First-principles data

| Crystal | Symmetry | Theory | Remark | Result | measured |
|---|---|---|---|---|---|
| BaMn2As2O | P4/mmm | r2SCAN | - | maximum local moment m$_{max}$ 3.77 μB; spontaneous magnetization 0.00 T; magnitude of the spin polarization at the Fermi level 0.0 %; ferromagnetic stabilization energy relative to the lowest competing magnetic order -59 meV per magnetic atom | - |
| CrFeMgO$_4$ | Imma, #74 | PBE | - | maximum local moment m$_{max}$ 3.44 μB; spontaneous magnetization 0.32 T; ferromagnetic stabilization energy relative to the lowest competing magnetic order -272 meV per magnetic atom | - |
| H$_2$LiNi | R-3m, #166 | r2SCAN | the magnetic order is undecided | maximum local moment m$_{max}$ 0.13 μB; spontaneous magnetization 0.05 T; magnitude of the spin polarization at the Fermi level 31 %; ferromagnetic stabilization energy relative to the lowest competing magnetic order 0.4 meV per magnetic atom | - |
| NiMnTcO4 | Imma | r2SCAN+U | - | maximum local moment m$_{max}$ 3.95 μB; spontaneous magnetization 0.00 T; ferromagnetic stabilization energy relative to the lowest competing magnetic order -100 meV per magnetic atom | - |
| Fe$_2$LuSi$_2$ | I4/mmm, #139 | r2SCAN | - | maximum local moment m$_{max}$ 2.55 μB; spontaneous magnetization 0.77 T; magnitude of the spin polarization at the Fermi level 4 %; ferromagnetic stabilization energy relative to the lowest competing magnetic order 44 meV per magnetic atom | - |
| GeLiMnNi | F-43m, #216 | PBE | - | maximum local moment m$_{max}$ 3.50 μB; spontaneous magnetization 0.93 T; magnitude of the spin polarization at the Fermi level 100 %; ferromagnetic stabilization energy relative to the lowest competing magnetic order 198 meV per magnetic atom | - |
| Cl$_4$W | C2, #5 | r2SCAN+U+rVV10 | - | maximum local moment m$_{max}$ 1.17 μB; spontaneous magnetization 0.00 T; ferromagnetic stabilization energy relative to the lowest competing magnetic order -4 meV per magnetic atom | - |
| Rh2PdH2 | I-4m2 | r2SCAN | - | maximum local moment m$_{max}$ 0.62 μB; spontaneous magnetization 0.38 T; magnitude of the spin polarization at the Fermi level 29 %; ferromagnetic stabilization energy relative to the lowest competing magnetic order 18.2 meV per magnetic atom | - |
| Ca$_2$LaMn$_2$O$_7$ | I4mm, #107 | r2SCAN+U | the magnetic order is undecided | maximum local moment m$_{max}$ 3.04 μB; spontaneous magnetization 0.57 T; magnitude of the spin polarization at the Fermi level 100 %; ferromagnetic stabilization energy relative to the lowest competing magnetic order 3 meV per magnetic atom | - |
| F$_9$Li$_2$Ni$_2$ | P1, #1 | r2SCAN+U | - | maximum local moment m$_{max}$ 2.18 μB; spontaneous magnetization 0.26 T; ferromagnetic stabilization energy relative to the lowest competing magnetic order 0.0 meV per magnetic atom | - |
| LuNbFeRu | F-43m | r2SCAN | - | maximum local moment m$_{max}$ 1.78 μB; spontaneous magnetization 0.00 T; magnitude of the spin polarization at the Fermi level 0.0 %; ferromagnetic stabilization energy relative to the lowest competing magnetic order -71.6 meV per magnetic atom | - |
| CoF$_6$LiPd | P-31c, #163 | PBE | - | maximum local moment m$_{max}$ 2.75 μB; spontaneous magnetization 0.23 T; magnitude of the spin polarization at the Fermi level 100 %; ferromagnetic stabilization energy relative to the lowest competing magnetic order 38 meV per magnetic atom | - |
| MnPPt | Pnma, #62 | r2SCAN | - | maximum local moment m$_{max}$ 3.94 μB; spontaneous magnetization 1.05 T; magnitude of the spin polarization at the Fermi level 77 %; ferromagnetic stabilization energy relative to the lowest competing magnetic order 37 meV per magnetic atom | - |
| CoReW$_2$ | Cmcm, #63 | r2SCAN | - | maximum local moment m$_{max}$ 1.81 μB; spontaneous magnetization 0.47 T; magnitude of the spin polarization at the Fermi level 6 %; ferromagnetic stabilization energy relative to the lowest competing magnetic order 8 meV per magnetic atom | - |
| type-a CuF$_3$K | - | r2SCAN+rVV10 | - | maximum local moment m$_{max}$ 0.73 μB; spontaneous magnetization 0.00 T; ferromagnetic stabilization energy relative to the lowest competing magnetic order -51 meV per magnetic atom | ordered moment 0.54 μB (tetragonal D4h^18, for Cu, 4.2 K) |
| F$_{18}$Mn$_5$Ni$_4$ | P321, #150 | r2SCAN+U | - | maximum local moment m$_{max}$ 4.25 μB; spontaneous magnetization 0.61 T; ferromagnetic stabilization energy relative to the lowest competing magnetic order -29 meV per magnetic atom | - |
| FeNiO$_4$V | Imma, #74 | r2SCAN | - | maximum local moment m$_{max}$ 3.52 μB; spontaneous magnetization 0.16 T | FeNiO4V (spinel, Fd-3m): saturation moment per atom 0.1 μB |
| Ti2Mn3Fe | P63/mmc | r2SCAN | - | maximum local moment m$_{max}$ 2.21 μB; spontaneous magnetization 0.00 T; magnitude of the spin polarization at the Fermi level 0.0 % | - |
| NiS$_8$V$_4$ | C2/m, #12 | PBEsol | the magnetic order is undecided | maximum local moment m$_{max}$ 0.37 μB; spontaneous magnetization 0.08 T; magnitude of the spin polarization at the Fermi level 9 %; ferromagnetic stabilization energy relative to the lowest competing magnetic order 3 meV per magnetic atom | - |
| NiO$_6$Sc$_2$Ti | R3, #146 | r2SCAN+U | - | maximum local moment m$_{max}$ 1.70 μB; spontaneous magnetization 0.21 T; ferromagnetic stabilization energy relative to the lowest competing magnetic order 0.0 meV per magnetic atom | - |
| BeFe$_7$Hf$_3$Ta | P3m1, #156 | r2SCAN | - | maximum local moment m$_{max}$ 2.56 μB; spontaneous magnetization 0.00 T; magnitude of the spin polarization at the Fermi level 0.0 %; ferromagnetic stabilization energy relative to the lowest competing magnetic order -18 meV per magnetic atom | - |
| Mn$_2$NZr | P4/mmm, #123 | r2SCAN+rVV10 | - | maximum local moment m$_{max}$ 3.67 μB; spontaneous magnetization 0.13 T; magnitude of the spin polarization at the Fermi level 23 %; ferromagnetic stabilization energy relative to the lowest competing magnetic order -183.8 meV per magnetic atom | - |
| Li$_4$Mn$_2$N$_2$S | I4/mmm, #139 | r2SCAN+rVV10 | - | maximum local moment m$_{max}$ 3.50 μB; spontaneous magnetization 0.00 T; ferromagnetic stabilization energy relative to the lowest competing magnetic order -984 meV per magnetic atom | - |
| Sr2ZnIrO6 | I4/m | r2SCAN | - | maximum local moment m$_{max}$ 1.14 μB; spontaneous magnetization 0.00 T; ferromagnetic stabilization energy relative to the lowest competing magnetic order -51 meV per magnetic atom | - |